Calculated properties

| compound | space group | case | theory | result |
|---|---|---|---|---|
| Sc5SiSe4 | I4/m | - | r²SCAN | cell volume per atom 20 Å³/atom |
| AlAuTa2 (110) surface | #123 | 4.0 Å film | r²SCAN | surface energy γ 2.0 J/m2 |
| AlLa3Se6 | #36 | - | r²SCAN+rVV10 | modulus of rigidity 21.7 GPa; E 57.4 GPa; Poisson's coefficient ν 0.32; theoretical density 5.22 g/cm^3; bulk modulus −V(∂P/∂V) 53.5 GPa; AU 0.23 |
| NiCrHf2 | #123 | - | r²SCAN | real part of the relative permittivity at 633 nm 1.2; imaginary relative permittivity (2nk) at 633 nm 18 |